{"formula": "CsCl-type RhGa", "xc": "PBE", "unit cell volume (Z = 1) [Å³]": 28.02, "volume per atom [Å³]": 14.01}
{"formula": "HfRhNiZn", "sg": "I-4m2, No. 119", "xc": "PBEsol", "unit cell volume [Å³]": 113.6, "number of formula units Z": 2}
{"formula": "MnFeRhGe", "sg": "F-43m, No. 216", "xc": "r2SCAN", "unit cell volume (Z = 4) [Å³]": 202.2, "volume per atom [Å³]": 12.63}
{"formula": "Sc₅Sb", "sg": "Cmmm, No. 65", "xc": "CHGNet 0.3.0 (machine-learned potential)", "unit cell volume (12 atoms) [Å³]": 282.3}
{"formula": "Al₈P₇As", "sg": "Cm, No. 8", "xc": "GFN1-xTB (tight binding)", "unit cell volume (32 atoms) [Å³]": 728.2}
{"formula": "CsRbSe₃", "sg": "Cmc2₁, No. 36", "xc": "MACE-MPA-0 (machine-learned potential)", "unit cell volume [Å³]": 780.7, "number of atoms in the cell": 20}
{"formula": "TaWCo6", "sg": "P4/mmm", "xc": "PBEsol", "unit cell volume (Z = 1) [Å³]": 90.79}
{"formula": "Mn2CoGe2", "sg": "C2/m", "xc": "r2SCAN", "unit cell volume [Å³]": 288.0, "number of atoms in the cell": 20}
{"formula": "KCoO₂", "sg": "Ima2, No. 46", "xc": "r2SCAN+U", "unit cell volume (16 atoms) [Å³]": 247.4}
{"formula": "MoW₅Al₈", "sg": "Cmmm, No. 65", "xc": "PET-MAD-S 1.6 (machine-learned potential)", "unit cell volume [Å³]": 428.2, "number of atoms in the cell": 28}
{"formula": "defect chalcopyrite ZnIn₂Te₄", "xc": "PBE", "unit cell volume (14 atoms) [Å³]": 499.2}
{"formula": "WRu₃", "sg": "Pm-3m, No. 221", "xc": "HSE06", "unit cell volume [Å³]": 55.39, "number of formula units Z": 1}
{"formula": "ZrNb₂WC₄", "sg": "R3m, No. 160", "xc": "HSE12s", "unit cell volume (hexagonal axes, 24 atoms) [Å³]": 267.3, "volume per atom [Å³]": 11.14}
{"formula": "LuRhSn", "sg": "P-62m, No. 189", "xc": "r2SCAN", "unit cell volume [Å³]": 180.1, "number of formula units Z": 3, "volume per atom [Å³]": 20.01}
{"formula": "Y₅Pt", "sg": "C2/m, No. 12", "xc": "r2SCAN", "unit cell volume (Z = 2) [Å³]": 352.9}
{"formula": "Ti3Pt3Ge2Si", "sg": "C222", "xc": "PBEsol", "unit cell volume [Å³]": 620.2, "number of atoms in the cell": 36}
{"formula": "Ca₂WSeO₈", "sg": "I-4, No. 82", "xc": "LDA", "unit cell volume (Z = 2) [Å³]": 286.3, "volume per atom [Å³]": 11.93}
{"formula": "InAl7N8", "sg": "Cm", "xc": "MACE-MPA-0 (machine-learned potential)", "unit cell volume [Å³]": 360.2, "number of formula units Z": 2}
{"formula": "Cu₈O₂SeS", "sg": "F-43m, No. 216", "xc": "PBE", "unit cell volume [Å³]": 834.6, "number of formula units Z": 4, "volume per atom [Å³]": 17.39}
{"formula": "Gd3CuAl3Ge2", "sg": "P-62m", "xc": "r2SCAN", "unit cell volume [Å³]": 180.4, "number of atoms in the cell": 9}
{"formula": "Ti₂GeN", "sg": "P6₃/mmc, No. 194", "xc": "SevenNet-l3i5 (machine-learned potential)", "unit cell volume (8 atoms) [Å³]": 103.4, "volume per atom [Å³]": 12.93}
{"formula": "Rb₆AlSb₃", "sg": "P2₁/m, No. 11", "xc": "r2SCAN+rVV10", "unit cell volume [Å³]": 793.8, "number of atoms in the cell": 20}
{"formula": "Cs₂Ag₂HfSe₄", "sg": "C222, No. 21", "xc": "PET-OMat-S (machine-learned potential)", "unit cell volume [Å³]": 598.8, "number of formula units Z": 2, "volume per atom [Å³]": 33.27}
{"formula": "KCuS", "sg": "Pnma", "xc": "r2SCAN", "unit cell volume (12 atoms) [Å³]": 352.8}
{"formula": "NaSrLaBr₆", "sg": "P3, No. 143", "xc": "r2SCAN", "unit cell volume (9 atoms) [Å³]": 264.4}
{"formula": "B2 ScCu", "xc": "RPBE", "unit cell volume [Å³]": 35.29, "number of formula units Z": 1}
{"formula": "SrNiGeZn₂", "sg": "Cmcm, No. 63", "xc": "HSE06", "unit cell volume (Z = 4) [Å³]": 383.1, "volume per atom [Å³]": 19.15}
{"formula": "In₄S₂SeTe₃", "sg": "Imm2, No. 44", "xc": "PBEsol", "unit cell volume [Å³]": 514.9, "number of formula units Z": 2, "volume per atom [Å³]": 25.74}
{"formula": "Cs₆Fe₃Br₁₄", "sg": "P1, No. 1", "xc": "r2SCAN+U+rVV10", "unit cell volume (23 atoms) [Å³]": 895.6, "volume per atom [Å³]": 38.94}
{"formula": "NaKO", "sg": "F-43m", "xc": "PBE", "unit cell volume [Å³]": 227.0, "number of atoms in the cell": 12}
{"formula": "Hg₆ZnCd₅Se₄Te₈", "sg": "Fmm2, No. 42", "xc": "PET-OMAD-S+D3(BJ) (machine-learned potential)", "unit cell volume (Z = 4) [Å³]": 2937}
{"formula": "GaAl₃As₂Bi₂", "sg": "P3m1, No. 156", "xc": "PET-MAD-S 1.6 (machine-learned potential)", "unit cell volume [Å³]": 219.6, "number of atoms in the cell": 8}